First-principles data

With r²SCAN, we obtain for AgAsCl<sub>6</sub>Rb (C2) a volume of the conventional unit cell (18 atoms) of 562.9 Å³ and a volume per atom of 31.27 Å³.

Calculations on InTe (Cm) with vdW-DF-C09 yield a volume of the conventional unit cell of 283.5 Å³ and a number of atoms in the cell of 8.

Calculations on MgMo<sub>2</sub>O<sub>7</sub> (Pa-3) with r²SCAN yield a volume of the conventional unit cell (40 atoms) of 714.4 Å³ and a volume per atom of 17.86 Å³.

Calculations on Sc3Al2InN6 (Cm) with GGA-PBEsol yield a volume of the conventional unit cell of 252.1 Å³, a number of formula units Z of 2 and a volume per atom of 10.50 Å³.